Simulation summary

Sr3Cu2O5 (space group Immm) / PBEsol+U / ε∞: 7.46 / ionic permittivity: 7.78 / index of refraction (n): 2.73 / Δn: 1.417 / R (below Eg): 0.215 / electronic contribution to the polarizability: 22.5 Å³ per formula unit
Na4OBr2 (space group No. 139) / HSE / ε∞: 2.73 / index of refraction (n): 1.65 / Δn: 0.001 / R (below Eg): 0.061 / electronic contribution to the polarizability: 13.1 Å³ per formula unit
Ni5O6 (space group No. 12) / HSE / ε∞: 6.57 / index of refraction (n): 2.56 / Δn: 0.347 / R (below Eg): 0.192 / electronic contribution to the polarizability: 16.4 Å³ per formula unit
Cs4Zn3F10 (space group No. 64) / HSE / ε∞: 2.27 / index of refraction (n): 1.51 / Δn: 0.003 / R (below Eg): 0.041 / electronic contribution to the polarizability: 22.0 Å³ per formula unit
NbRhSn (space group No. 216) / r²SCAN / ε∞: 21.8 / ionic permittivity: 9.69 / index of refraction (n): 4.67 / Δn: 0.000 / R (below Eg): 0.419 / electronic contribution to the polarizability: 12.2 Å³ per formula unit
DyCo(CN)6·4H2O (space group No. 63) / HSE / ε∞: 2.60 / index of refraction (n): 1.61 / Δn: 0.013 / R (below Eg): 0.055 / electronic contribution to the polarizability: 25.1 Å³ per formula unit
Sr2TaN3 (space group No. 36) / r²SCAN / ε∞: 4.88 / ionic permittivity: 5.74 / index of refraction (n): 2.21 / Δn: 0.018 / R (below Eg): 0.142 / electronic contribution to the polarizability: 15.2 Å³ per formula unit
CaIn2P2 (space group No. 194) / r²SCAN / ε∞: 10.1 / ionic permittivity: 6.96 / index of refraction (n): 3.18 / Δn: 0.145 / R (below Eg): 0.272 / electronic contribution to the polarizability: 22.3 Å³ per formula unit
Ca2CdP2 (space group Cmc21) / HSE / ε∞: 7.96 / index of refraction (n): 2.82 / Δn: 0.044 / R (below Eg): 0.227 / electronic contribution to the polarizability: 19.8 Å³ per formula unit
ZnMn(SeO4)2 (space group No. 119) / HSE / ε∞: 3.34 / index of refraction (n): 1.83 / Δn: 0.114 / R (below Eg): 0.086 / electronic contribution to the polarizability: 14.9 Å³ per formula unit
LiZn(CO3)(OH) (space group No. 31) / r²SCAN / ε∞: 2.50 / ionic permittivity: 3.35 / index of refraction (n): 1.58 / Δn: 0.154 / R (below Eg): 0.051 / electronic contribution to the polarizability: 6.64 Å³ per formula unit
Ca2NbWO6 (space group No. 14) / HSE / ε∞: 7.29 / index of refraction (n): 2.70 / Δn: 0.059 / R (below Eg): 0.211 / electronic contribution to the polarizability: 19.8 Å³ per formula unit
Cs3In2Br9 (space group No. 194) / HSE / ε∞: 3.24 / index of refraction (n): 1.80 / Δn: 0.018 / R (below Eg): 0.082 / electronic contribution to the polarizability: 49.6 Å³ per formula unit
Gd4Zr3O12 (space group No. 1) / HSE / ε∞: 4.12 / index of refraction (n): 2.03 / Δn: 0.039 / R (below Eg): 0.115 / electronic contribution to the polarizability: 31.2 Å³ per formula unit
SrNiF6 (space group No. 166) / r2SCAN+U (remark: has imaginary modes) / ε∞: 2.97 / index of refraction (n): 1.72 / Δn: 0.102 / R (below Eg): 0.071 / electronic contribution to the polarizability: 9.15 Å³ per formula unit / max. polar LO freq.: 694 cm⁻¹
Ag2AlBSe4 (space group No. 82) / r²SCAN / ε∞: 7.02 / lowest Γ-point optical vibrational wavenumber: 25 cm⁻¹ / highest Γ-point phonon frequency including LO–TO splitting: 554 cm⁻¹ / average frequency of the IR-active modes: 75 cm⁻¹
Sr2FeN2 (space group No. 12) / HSE / ε∞: 6.28 / index of refraction (n): 2.51 / Δn: 0.331 / R (below Eg): 0.185 / electronic contribution to the polarizability: 13.9 Å³ per formula unit
VP2O6 (space group C2/c) / HSE / ε∞: 2.78 / index of refraction (n): 1.67 / Δn: 0.024 / R (below Eg): 0.063 / electronic contribution to the polarizability: 9.35 Å³ per formula unit
CuPd2F6 (space group No. 136) / HSE / ε∞: 3.03 / index of refraction (n): 1.74 / Δn: 0.002 / R (below Eg): 0.073 / electronic contribution to the polarizability: 11.3 Å³ per formula unit
Ca3Ga3SbSi2O14 (space group P321) / r²SCAN / ε∞: 3.14 / index of refraction (n): 1.77 / Δn: 0.028 / R (below Eg): 0.078 / electronic contribution to the polarizability: 28.2 Å³ per formula unit / max. polar LO freq.: 1037 cm⁻¹
BaZrGe3O9 (space group No. 188) / r²SCAN / ε∞: 3.11 / ionic permittivity: 7.30 / index of refraction (n): 1.76 / Δn: 0.028 / R (below Eg): 0.076 / electronic contribution to the polarizability: 21.6 Å³ per formula unit
NaTiP2O7 (space group P21/c) / r2SCAN+U and HSE06 / ε∞: 2.75 / ionic permittivity: 5.95 / index of refraction (n): 1.66 / Δn: 0.036 / R (below Eg): 0.061 / electronic contribution to the polarizability: 11.7 Å³ per formula unit
defect chalcopyrite zinc gallium sulfide (space group No. 82) / r²SCAN / ε∞: 5.51 / ionic permittivity: 3.08 / index of refraction (n): 2.35 / Δn: 0.022 / R (below Eg): 0.162 / electronic contribution to the polarizability: 21.0 Å³ per formula unit
Ag3(AsF6)F2 (space group No. 21) / r2SCAN and r2SCAN+rVV10 (remark: has imaginary modes) / ε∞: 2.55 / index of refraction (n): 1.60 / Δn: 0.043 / R (below Eg): 0.053 / electronic contribution to the polarizability: 15.3 Å³ per formula unit / max. polar LO freq.: 732 cm⁻¹